DFT results

At the r²SCAN+rVV10, harmonic, at constant volume level, orthorhombic AgCuSb2Te2S2 (Cmc21) shows a C_V(298 K) from r2SCAN harmonic phonons of 191.2 J/(mol K).

According to PBEsol+DMFT, the (001) surface of tetragonal Zr2VMnGe2 (P-4m2) (film 14.1 angstroms in thickness) has a Sommerfeld coefficient γ of 31.590 mJ/(mol K²).

According to r²SCAN, LaZn6Ga2 (P4/mmm) has a distance to the convex hull of 63 meV/atom, a cohesive energy per atom of 2.34 eV/atom, a total DOS at the Fermi energy of 0.24 per eV per atom, a band-structure Sommerfeld coefficient γ_band of 5.13 mJ/(mol K²) and a density of 7.22 g/cc.

At the PBEsol+DMFT level, orthorhombic TaW3Ni2 (Fmm2) shows a Sommerfeld coefficient γ of 14.028 mJ/(mol K²).